At the Boltzmann equation in the hybrid HSE06 level, VCsO3 [Pbcm, no. 57] (temperature: 300) (remark: relaxed again to a b axis 8% longer than its try's) shows a mode-averaged phonon linewidth normalized by frequency at 300 K with the HSE06 hybrid functional of 52.8 %.